We ran r²SCAN on magnesium titanium chloride (MgTiCl6) [R-3] and found that its cell volume V (hexagonal axes) is 543.8 Å³, its number of atoms in the cell is 24 and its volume per atom is 22.66 Å³.
We ran PBE on CSi4 [Imma] and found that its cell volume V (20 atoms) is 318.6 Å³.
When Cd4 S1 Te3 [C2/m] is calculated with r²SCAN, the cell volume V is 420.3 Å³, the number of formula units Z is 2 and the volume per atom is 26.27 Å³.
When PbHg(SCN)4 [I222] is calculated with r²SCAN, the cell volume V is 592.2 Å³ and the number of formula units Z is 2.
We ran vdW-DF-C09 on Al1 As2 B3 P2 [Cm] and found that its cell volume V is 239.9 Å³, its number of atoms in the cell is 16 and its volume per atom is 15.00 Å³.
We ran PBEsol on barium lanthanum copper oxide (BaLaCu2O5) [P4/mmm] and found that its cell volume V (9 atoms) is 115.6 Å³.
We ran r²SCAN on Ge1 O4 Sr2 [I4/mmm] and found that its cell volume V is 182.6 Å³, its number of atoms in the cell is 14 and its volume per atom is 13.04 Å³.
We ran r²SCAN on strontium magnesium antimonide (SrMgSb) [I4/mmm] and found that its cell volume V (12 atoms) is 356.8 Å³ and its volume per atom is 29.73 Å³.
We ran HSE06 on CuGaSi2O6 [R3] and found that its cell volume V (hexagonal axes, Z = 3) is 266.3 Å³.
When cesium beryllium arsenide (Cs4BeAs2) [R-3m] is calculated with LDA, the cell volume V (hexagonal axes, 21 atoms) is 819.4 Å³.
We ran SevenNet-0 (machine-learned potential) on hafnium zirconium molybdenum carbide (Hf2ZrMoC4) [C2/m] and found that its cell volume V is 193.8 Å³ and its number of formula units Z is 2.
When ordered W0.5Mo0.5S2 [P-6m2] is calculated with r²SCAN+rVV10, the cell volume V is 108.3 Å³, the number of atoms in the cell is 6 and the volume per atom is 18.05 Å³.
We ran PBE on ordered Ge0.25Si0.75O2 [C2] and found that its cell volume V is 349.4 Å³, its number of atoms in the cell is 24 and its volume per atom is 14.56 Å³.
When Pb2Bi2S5 [P-3m1] is calculated with r²SCAN+rVV10, the cell volume V is 235.3 Å³, the number of formula units Z is 1 and the volume per atom is 26.14 Å³.
When lanthanum chromium cobalt phosphide (La2CrCo3P4) [P-4m2] is calculated with MACE-MPA-0 (machine-learned potential), the cell volume V is 155.6 Å³ and the number of formula units Z is 1.
When intermetallic La4AlGa3 [Cm] is calculated with r²SCAN, the cell volume V is 455.7 Å³ and the number of formula units Z is 2.
We ran HSE06 on As5 Li1 O12 [P-31m] and found that its cell volume V (Z = 1) is 186.5 Å³.
When YMo3WCu3O12 [R-3] is calculated with r²SCAN, the cell volume V (hexagonal axes) is 645.1 Å³ and the number of formula units Z is 3.
When ErTlSe2 [R-3m] is calculated with PBEsol, the cell volume V (hexagonal axes) is 328.2 Å³ and the number of formula units Z is 3.
We ran r²SCANh on iron arsenide (FeAs2) [Pnnm] and found that its cell volume V (6 atoms) is 88.92 Å³ and its volume per atom is 14.82 Å³.
When intermetallic MgZr2Au [P4mm] is calculated with r²SCAN, the cell volume V is 84.46 Å³ and the number of atoms in the cell is 4.
When intermetallic Sc4Al3 [P6/mmm] is calculated with optB88-vdW, the cell volume V is 140.6 Å³ and the number of atoms in the cell is 7.
When rubidium potassium thorium selenide (Rb3KThSe4) [P1] is calculated with r²SCAN, the cell volume V is 716.5 Å³ and the number of atoms in the cell is 18.
When silver niobium oxide (AgNbO3) [Pbcm] is calculated with rVV10, the cell volume V is 505.6 Å³ and the number of atoms in the cell is 40.
We ran r²SCAN on Cs5CuSb2 [R-3m] and found that its cell volume V (hexagonal axes) is 1074 Å³ and its number of formula units Z is 3.
We ran PBEsol on Cl5 Eu4 F3 [P-43m] and found that its cell volume V is 273.2 Å³ and its number of atoms in the cell is 12.
When rock-salt HfC [Fm-3m] is calculated with r²SCAN, the cell volume V (8 atoms) is 100.4 Å³ and the volume per atom is 12.55 Å³.
When Hg4 S1 Se2 Te1 [I-42m] is calculated with PBEsol, the cell volume V (16 atoms) is 469.7 Å³.
We ran PBE on eta-AuSn4 [Ccce] and found that its cell volume V (Z = 4) is 527.2 Å³.
When Hg3 Se3 Te1 Zn1 [Pmm2] is calculated with Stillinger-Weber (force field), the cell volume V is 224.7 Å³ and the number of formula units Z is 1.
We ran r²SCAN+rVV10 on Br4 Ge1 [P-43m] and found that its cell volume V (Z = 1) is 172.6 Å³.
When Rb5CuO2Te [P4/mmm] is calculated with SevenNet-l3i5 (machine-learned potential), the cell volume V is 302.9 Å³ and the number of formula units Z is 1.